{"compound": "SnSiO4", "space_group": "P2_1, #4", "method": "rigid-ion Morse (force field)", "remark": "doubtful: it relaxed to a cell whose proportions differ from the given one's by over 8%", "V/N [Å³/atom]": 14.5}
{"compound": "PbSnMo2S6", "space_group": "Pc, #7", "method": "r2SCAN+rVV10", "net spin moment [μB per atom]": 0.00}